Simulation summary

Calculations on ordered Mg0.8Cd0.2S (P3m1) with r²SCAN yield a K0 of 60 GPa.
With r2SCAN+rVV10, we obtain for CuSbTe (C2/m) a K0 of 26 GPa.